Computed values

## Sr4RhSb (C2/c), 121Sb Mössbauer spectrum
r2SCAN results
antimony isomer shift referenced to InSb: 1.04 mm/s